Calculations on MnAl2Si (P63/mmc) with r2SCAN yield a cell volume per atom of 14 Å3/atom.
Calculations on orthorhombic ordered RhCd0.5Zn1.5 (Cmmm, no. 65) with PBEsol+DMFT yield a maximum PM-phase persistent d-shell moment of 0.032 Bohr magnetons, a largest instantaneous d-shell magnetic moment of 1.016 Bohr magnetons and a quasiparticle mass enhancement of 1.073.
Calculations on tetragonal Ca2InZn7 (P-4m2, no. 115) with r2SCAN yield an interband imaginary permittivity ε″ at 3 eV of 9.2 and an interband imaginary permittivity ε″ at 5 eV of 4.5.
With r2SCAN, we obtain for Ga3Al7Se15 (Cm) a density of 2.42 g/cc, an E_compound − E_competing phases of 39 meV/atom and a cohesive energy of the solid of 3.74 eV per atom.
Calculations on TaWS4 (P-6m2) with r2SCAN yield a transparency bandwidth above the lowest plasmon energy of 0.23 eV, a photon-energy span of the hyperbolic band of 0.34 eV, a CIELAB chroma of 8, a CIE L* of 62, a red–green coordinate a* of 2 and a b* component in CIE L*a*b* color space of -7.
With HSE06 + spin-orbit coupling, we obtain for orthorhombic Cd2Se3Zn (Imm2, no. 44) an undoped Seebeck coefficient at 900 K of -647 μV K⁻¹.
With r2SCAN+rVV10, we obtain for C7H6BFO2 (P-1) a K_0 of 12 GPa.
Calculations on monoclinic LaNaSe4Sr2 (P2/m, no. 10) with r2SCAN+rVV10 yield a mean Bader basin volume V_Bader of Na of 9.8 Å^3, a mean Bader basin volume V_Bader of Sr of 19.4 Å^3, a mean Bader basin volume V_Bader of La of 22.3 Å^3 and a mean Bader basin volume V_Bader of Se of 40.6 Å^3.